r2SCAN+rVV10 gives Mo<sub>5</sub>NiP<sub>2</sub> [Pmmn, #59] a total spin moment of 0.00 μB/formula unit. DFT (r2SCAN) predicts that BaMgTe3 [P21/c] has a total spin moment of 0.00 μB per formula unit. DFT (r2SCAN) predicts that Ca2BeH6 [Fm-3m] has a magnetic moment per formula unit of 0.00 μB. r2SCAN+D3 gives XeCl<sub>2</sub> [Ibam, #72] a magnetic moment per formula unit of 0.00 μB. r2SCANh gives Mg<sub>7</sub>Hg<sub>8</sub>SnO<sub>16</sub> [C2/m, #12] a net magnetic moment of 0.00 μB per formula unit. r2SCAN0 gives BaPd<sub>7</sub>ClF<sub>15</sub> [Pm, #6] a net magnetic moment of 2.00 μB/formula unit. r2SCAN+rVV10 gives K<sub>2</sub>Ga<sub>6</sub>Sn<sub>7</sub>Sb<sub>4</sub> [F-43m, #216] a total spin moment of 0.00 μB/formula unit. PBEsol+SOC predicts that CoC2N2S2 [C2/m] (remark: other calculations of this phase find no net moment) has a total magnetic moment of 1.00 μB/formula unit. DFT (r2SCAN) predicts that Ag<sub>2</sub>NiVS<sub>4</sub> [P-42m, #111] has a magnetic moment of 0.00 μB/formula unit. DFT (r2SCAN) gives Ca<sub>8</sub>Mn<sub>15</sub>BeP<sub>16</sub> [P1, #1] a magnetic moment per formula unit of 5.00 μB. r2SCAN+rVV10 predicts that IrAsO<sub>5</sub> [P-1, #2] has a total spin moment per formula unit of 0.00 μB. DFT (r2SCAN) gives CsLa<sub>2</sub>Br<sub>5</sub> [I4/mcm, #140] a magnetic moment of 0.00 μB/formula unit.